DFT results

At the r2SCAN level, Nb2V5Cu3 (space group Amm2) shows a conventional cell volume (60 atoms) of 833.4 Å³.
According to MACE-MPA-0 (machine-learned potential), ZrTi2Co2Si3 (space group Cmcm, no. 63) has a unit cell volume of 456.7 Å³, a number of atoms in the cell of 32 and a volume per atom of 14.27 Å³.
At the r2SCAN level, La3Pt3In2Ga (space group Amm2) shows a volume of the conventional unit cell (Z = 2) of 419.0 Å³ and a volume per atom of 23.28 Å³.
At the r2SCAN+D3(BJ) level, Mo2Se3Te (space group Pm, no. 6) shows a cell volume V of 133.9 Å³, a number of formula units Z of 1 and a volume per atom of 22.32 Å³.
According to MACE-MPA-0 (machine-learned potential), Ni6MoSi6 (space group P6/mmm, no. 191) has a unit cell volume of 152.5 Å³ and a number of atoms in the cell of 13.
At the PET-OMat-S (machine-learned potential) level, Co3NiSn4 (space group R3, no. 146) shows a unit cell volume (hexagonal axes, 24 atoms) of 381.9 Å³.
At the LDA level, CdMg6Se3Te4 (space group R3m) shows a unit cell volume (hexagonal axes) of 1259 Å³, a number of formula units Z of 3 and a volume per atom of 29.98 Å³.
According to PBEsol, LuAgTa4O12 (space group P-1, no. 2) has a conventional cell volume (18 atoms) of 241.7 Å³.
According to r2SCAN, Li2CoGa4 (space group P4/mmm, no. 123) has a unit cell volume of 104.0 Å³, a number of formula units Z of 1 and a volume per atom of 14.86 Å³.
At the r2SCAN level, Cu2AuSn (space group Pmmn, no. 59) shows a unit cell volume (Z = 2) of 125.9 Å³.
At the PBE level, K2SbNbO6 (space group Fm-3m, no. 225) shows a volume of the unit cell (Z = 4) of 519.6 Å³.
According to r2SCAN+rVV10, Pb2WO5 (space group C2/m) has a unit-cell volume (32 atoms) of 545.3 Å³ and a volume per atom of 17.04 Å³.